Ba2MgAl (Cmcm) | r²SCAN | elastic constant (C44) 20.2 GPa | elastic constant (C55) 8.2 GPa | elastic constant (C66) 10.5 GPa